Computed values

Pd₂Ag₅Al (Pbam) | DFT-r2SCAN | Pd 4d partial density of states at the Fermi level per eV per Pd atom 0.23 | Ag 4d partial density of states at the Fermi level per eV per Ag atom 0.044 | Al 3p partial density of states at the Fermi level per eV per Al atom 0.52